First-principles data

With r²SCAN+rVV10, we obtain for LaThC2 (space group R-3m) a net moment per formula unit of 0.00 μB.
Calculations on AlSCl7 (space group Pc) with r²SCAN+rVV10 yield a net moment per formula unit of 0.00 μB.
With r2SCAN meta-GGA, we obtain for Sr2BN2I (space group P2_1/m) a net moment per formula unit of 0.00 μB.
Calculations on TaB (space group Fm-3m) with r²SCAN+rVV10 yield a net moment per formula unit of 0.00 μB.
Calculations on TiWCo4 (space group F-43m) with DFT (PBE) yield a net moment per formula unit of 1.17 μB.
With DFT-LDA, we obtain for Fe4STe3 (space group P4mm) (remark: other calculations of this phase find no net moment) a net moment per formula unit of 4.58 μB.
Calculations on BaAu5 (space group P6/mmm) with r2SCAN meta-GGA yield a net moment per formula unit of 0.00 μB.
With HSE06 hybrid DFT, we obtain for In2AlN3 (space group Cmc2_1) a net moment per formula unit of 0.00 μB.
Calculations on MnTeO3 (space group Pnma) with PBE+U yield a net moment per formula unit of 0.00 μB.
Calculations on LiVO3 (space group P2_1/m) with r²SCAN+rVV10 yield a net moment per formula unit of 0.00 μB.
Calculations on rock-salt CdS (space group Fm-3m) with DFT (PBE) yield a net moment per formula unit of 0.00 μB.
With r2SCAN meta-GGA, we obtain for SrEuSi (space group Pnma) a net moment per formula unit of 0.00 μB.
Calculations on Sr3ZnPtO6 (space group R-3c) with r2SCAN meta-GGA yield a net moment per formula unit of 0.00 μB.
Calculations on Th3Se2S4 (space group P3m1) with r²SCAN+rVV10 yield a net moment per formula unit of 0.00 μB.
Calculations on Nb5AuBeGe (space group Fmmm) with r2SCAN meta-GGA yield a net moment per formula unit of 0.00 μB.
Calculations on BaCaLa2O2F6 (space group R3m) with r2SCAN meta-GGA yield a net moment per formula unit of 0.00 μB.
Calculations on Ni2In-type MnCoSi (space group P63/mmc) with r2SCAN meta-GGA yield a net moment per formula unit of 0.00 μB.
Calculations on Lu2CuMnO6 (space group P21/c) with r²SCAN+U yield a net moment per formula unit of 0.00 μB.
With HSE06 hybrid DFT, we obtain for KMgP (space group P4/nmm) a net moment per formula unit of 0.00 μB.
With DFT (PBE), we obtain for Gd3Ni2 (space group P-4c2) a net moment per formula unit of 0.00 μB.
Calculations on Fr2NaMnAs2 (space group Ibam) with r²SCAN+rVV10 yield a net moment per formula unit of 4.00 μB.
With r²SCAN+rVV10, we obtain for Zr10In3Sn3 (space group P-62m) a net moment per formula unit of 0.00 μB.
With r2SCAN meta-GGA, we obtain for LaNiAsH (space group P4/nmm) a net moment per formula unit of 0.00 μB.
With r2SCAN meta-GGA, we obtain for Mg3GaN3 (space group R3m) a net moment per formula unit of 0.00 μB.
With r²SCAN+SOC, we obtain for Cr6AlSi (space group P4/mmm) (remark: doubtful; another spin order may be lower) a net moment per formula unit of 5.00 μB.
With r2SCAN meta-GGA, we obtain for ZrFe3B2 (space group P6/mmm) (remark: other calculations of this phase find no net moment) a net moment per formula unit of 4.41 μB.
With r²SCAN+D4, we obtain for CdGa2Se4 (space group R-3m) a net moment per formula unit of 0.00 μB.
With r2SCAN meta-GGA, we obtain for Ba2PbHfO6 (space group R-3) a net moment per formula unit of 0.00 μB.
Calculations on Cu7O4 (space group R-3m) with r2SCAN meta-GGA (remark: the magnetic order is undecided) yield a net moment per formula unit of 0.85 μB.
With r2SCAN meta-GGA, we obtain for Na3SiB3O8 (space group P-4) a net moment per formula unit of 0.00 μB.
Calculations on CsHoZnTe3 (space group Cmcm) with DFT (PBE) (remark: 4f moments left out) yield a net moment per formula unit of 0.00 μB.
Calculations on DyZr2N3 (space group P-3m1) with HSE06 hybrid DFT (remark: another spin order may be lower) yield a net moment per formula unit of 4.72 μB.